Simulation summary

Crystal; Symmetry; Functional; Total magnetic moment per formula unit [μB]
monoclinic Hf2Cr3Mn; C2/m, monoclinic; DFT-r2SCAN; 0.1